Formula & Symmetry & Case & Method & Remark & Result \\
\hline
LaInAl & P-6m2 & - & DFT (r2SCAN) & - & C$_{abs}$/V of a small sphere in water (400–700 nm) 15 μm²/μm³; C$_{abs}$/V of a small sphere in water (700–1350 nm) 5.3 μm²/μm³ \\
SrGeF$_{6}$ (strontium hexafluorogermanate) & #225 & free holes & r2SCAN + SOC & The holes are so heavy that they may hop rather than move in bands, which the calculation assumes & thermoelectric power at 300 K and a carrier density of 1e+18 cm⁻³ 856 μV/K; thermoelectric power at 300 K and a carrier density of 1e+19 cm⁻³ 658 μV/K; thermoelectric power at 300 K and a carrier density of 1e+20 cm⁻³ 459 μV/K; thermoelectric power at 300 K and a carrier density of 1e+21 cm⁻³ 260 μV/K \\
Y$_{2}$Cu$_{5}$Zn$_{5}$ & #47 & - & DFT (r2SCAN) & - & shear modulus μ 50.6 GPa; elastic modulus 131 GPa; Poisson coefficient 0.30; mass per unit volume 7.36 g cm⁻³; K 107 GPa; universal anisotropic index 0.03 \\
Fr$_{2}$LiAmI$_{6}$ & #225 & - & r2SCAN+rVV10 & - & saturation magnetisation μ_0M_s 0.16 T \\
ThTlInF$_{6}$ & #174 & - & DFT-PBEsol & - & one-third of the trace of the high-frequency dielectric tensor 3.541; isotropically averaged refractive index n(λ → ∞) 1.882 \\
Zr$_{3}$Cu$_{5}$ & #64 & - & DFT (r2SCAN) & the magnetic order is undecided & maximum on-site magnetic moment 0.10 Bohr magnetons; saturation magnetisation μ_0M_s 0.00 T; spin polarization ratio at the Fermi energy (absolute value) 0.00 %; lowest energy among non-FM spin configurations, referenced to FM 0.0 meV per magnetic atom \\
La$_{2}$PdRhO$_{6}$ & #12 & - & DFT (r2SCAN) & - & electron effective mass 9.90 m₀ \\
a-HfO$_{2}$-MgO (molar ratio 88:12) & - & - & r2SCAN+rVV10 & a learned potential made the glass & dens. 8.93 g cm⁻³ \\